First-principles data

Li2TaNbO6 (C2) by MACE-MPA-0 (machine-learned potential) -> volume of the conventional unit cell (20 atoms) 252.8 Å³
tetragonal Ti$_5$Mo$_4$Al (#123) by r²SCAN+rVV10 -> unit-cell volume 157.4 Å³, number of formula units Z 1
triclinic Zn$_{12}$Sn$_{12}$BiAs$_6$P$_{17}$ (#1) by r²SCANh -> unit cell volume (Z = 1) 1130 Å³
orthorhombic Ag$_7$In (#47) by LAK -> cell volume (8 atoms) 159.7 Å³
cubic V$_3$Cu (#221) by PET-OMAD-S (machine-learned potential) -> conventional cell volume (Z = 1) 50.17 Å³, volume per atom 12.54 Å³
rhombohedral MgLu$_2$HfO$_6$ (#148) by r²SCAN+D3(BJ)-ATM -> unit cell volume (hexagonal axes) 371.0 Å³, number of formula units Z 3
HfVO3 (R3c) by HSE06 hybrid DFT -> cell volume (hexagonal axes) 350.4 Å³, number of formula units Z 6, volume per atom 11.68 Å³
tetragonal FeCoNi$_3$ (#107) by GGA-PBEsol -> volume of the unit cell 105.4 Å³, number of formula units Z 2
orthorhombic CrVSe$_2$Cl$_2$ (#25) by r²SCAN+rVV10 -> conventional cell volume 129.4 Å³, number of formula units Z 1, volume per atom 21.56 Å³
half-Heusler MgNiSb (F-43m) by MACE-MPA-0 (machine-learned potential) -> volume of the unit cell 227.6 Å³, number of formula units Z 4, volume per atom 18.97 Å³
tetragonal ordered Sn$_{0.25}$Ge$_{0.75}$ (#115) by GGA-PBEsol -> volume of the unit cell (4 atoms) 102.8 Å³, volume per atom 25.70 Å³
Sr2SiN2F2 (P-3m1) by GGA-PBEsol -> cell volume 125.5 Å³, number of formula units Z 1
Pb3SnTe4 (Cmmm) by BEEF-vdW -> volume of the unit cell (Z = 2) 575.6 Å³
tetragonal Cs$_2$AlHF$_4$ (#123) by HSE06 hybrid DFT -> cell volume V (Z = 1) 168.2 Å³, volume per atom 21.03 Å³
cubic LiTiNi$_2$ (#225) by r2SCAN meta-GGA -> volume of the conventional unit cell (16 atoms) 192.0 Å³, volume per atom 12.00 Å³
monoclinic ordered Mg$_{0.5}$Hg$_{0.5}$S (#8) by r2SCAN meta-GGA -> conventional cell volume (16 atoms) 387.8 Å³